Calculations on TiSi₂C₃ in Pmm2, no. 25 with PBEsol yield a frequency of the lowest Γ-point optical mode (negative values denote imaginary frequencies) of 126.8 cm-1, an average linear thermal expansion coefficient at 300 K of 2.102 ppm/°C, a Grüneisen constant γ at 300 K of 0.547, a constant-pressure heat capacity (Cp) at 300 K of 92.82 J/(mol K) and an entropy at 298.15 K of 71.46 J/(mol K).